TiCaK2S4 (P2/m); HSE06; Ti-site bond length averaged over the 6 nearest neighbours: 2.499 Å